Simulation summary

Within MACE-MPA-0 (machine-learned potential), AlTaS4 (space group Cmmm) is found to have a volume of the conventional unit cell (Z = 2) of 247.9 Å³ and a volume per atom of 20.66 Å³.
Within SevenNet-0+D3(BJ) (machine-learned potential), cesium metatantalate (CsTaO3) (space group Cmmm) is found to have a volume of the conventional unit cell of 299.7 Å³ and a number of atoms in the cell of 20.
Within r2SCAN+rVV10, Ti2VMoTe8 (space group Pmm2) is found to have a volume of the conventional unit cell (12 atoms) of 322.6 Å³ and a volume per atom of 26.88 Å³.
Within PBEsol, HfZr5C2P2 (space group Amm2) is found to have a volume of the conventional unit cell (20 atoms) of 321.5 Å³ and a volume per atom of 16.07 Å³.
Cu5Ir4Ta (space group P4/mmm) was studied in PBE, where its volume of the conventional unit cell (20 atoms) equals 271.0 Å³.
SrLi2Br4 (space group P4122) was studied in r2SCAN, where its volume of the conventional unit cell equals 816.5 Å³ and its number of formula units Z equals 4.
LiPSe2 (space group Cm) was studied in PBE, where its volume of the conventional unit cell (Z = 2) equals 167.0 Å³.
Cu3Sr2O5 (space group Cmmm) was studied in r2SCAN, where its volume of the conventional unit cell equals 262.8 Å³ and its number of atoms in the cell equals 20.
germanium(IV) selenide (GeSe2) (space group Ibam) was studied in r2SCAN+rVV10, where its volume of the conventional unit cell equals 348.5 Å³ and its number of atoms in the cell equals 12.
GaHf3C2 (space group P63/mmc) was studied in r2SCAN, where its volume of the conventional unit cell (12 atoms) equals 180.0 Å³.
MoWSi4 (space group Cmmm) was studied in r2SCAN, where its volume of the conventional unit cell equals 160.7 Å³ and its number of formula units Z equals 2.
Within r2SCAN+rVV10, ScPbBr4F (space group C2/m) is found to have a volume of the conventional unit cell (Z = 2) of 377.3 Å³ and a volume per atom of 26.95 Å³.
CsGeSbBr6 (space group P312) was studied in PBEsol, where its volume of the conventional unit cell (Z = 1) equals 359.9 Å³ and its volume per atom equals 39.99 Å³.
MnSr8Ge (space group R3m) was studied in r2SCAN, where its volume of the conventional unit cell (hexagonal axes) equals 1461 Å³ and its number of atoms in the cell equals 30.
Within SevenNet-0+D3(BJ) (machine-learned potential), TaScSr2O6 (space group R-3) is found to have a volume of the conventional unit cell (hexagonal axes, Z = 3) of 396.2 Å³.
HfPtGa (space group Pnma) was studied in r2SCAN, where its volume of the conventional unit cell (12 atoms) equals 207.2 Å³.
Within r2SCAN, lithium tellurate (Li2TeO4) (space group P2/c) is found to have a volume of the conventional unit cell (14 atoms) of 150.6 Å³.
Within PBE, KCsCl2 (space group P4/mmm) is found to have a volume of the conventional unit cell of 133.3 Å³ and a number of atoms in the cell of 4.
ZnMnTe2 (space group C2/m) was studied in MACE-MPA-0 (machine-learned potential), where its volume of the conventional unit cell (8 atoms) equals 193.9 Å³.
Ag2SrBaP2 (space group P-3m1) was studied in PET-MAD-S 1.6 (machine-learned potential), where its volume of the conventional unit cell equals 148.3 Å³ and its number of formula units Z equals 1.
LaTlBrCl3 (space group Pmc21) was studied in r2SCAN+rVV10, where its volume of the conventional unit cell (Z = 2) equals 331.7 Å³.
Within r2SCAN+rVV10, Mg3Be4P4S (space group R-3m) is found to have a volume of the conventional unit cell (hexagonal axes, 36 atoms) of 530.6 Å³ and a volume per atom of 14.74 Å³.
SnNi2Sc (space group P63/mmc) was studied in PBE, where its volume of the conventional unit cell equals 129.4 Å³, its number of atoms in the cell equals 8 and its volume per atom equals 16.18 Å³.
Within r2SCAN, SnAu3 (space group Pmmn) is found to have a volume of the conventional unit cell (8 atoms) of 152.9 Å³ and a volume per atom of 19.11 Å³.
antifluorite dilithium oxide was studied in LDA, where its volume of the conventional unit cell equals 91.10 Å³ and its number of formula units Z equals 4.
Sb5O7I (space group P21/c) was studied in LDA, where its volume of the conventional unit cell (Z = 4) equals 912.6 Å³.
Within PET-MAD-S 1.6 (machine-learned potential), GaAgCa2 (space group Amm2) is found to have a volume of the conventional unit cell (Z = 2) of 215.4 Å³.
Mg2BaSb2 (space group P-3m1) was studied in PBE, where its volume of the conventional unit cell equals 165.3 Å³, its number of atoms in the cell equals 5 and its volume per atom equals 33.06 Å³.
Within PBEsol, Al2Cu2PtIrHf2 (space group Pmmm) is found to have a volume of the conventional unit cell (Z = 1) of 122.6 Å³.
MoSrBa2O6 (space group Fm-3m) was studied in PET-OMAD-S (machine-learned potential), where its volume of the conventional unit cell equals 625.8 Å³ and its number of atoms in the cell equals 40.
TlMnSe2 (space group I-4m2) was studied in r2SCAN, where its volume of the conventional unit cell equals 210.6 Å³ and its number of atoms in the cell equals 8.
Within r2SCAN+rVV10, PdGeSe3 (space group C2/m) is found to have a volume of the conventional unit cell of 489.0 Å³, a number of formula units Z of 4 and a volume per atom of 24.45 Å³.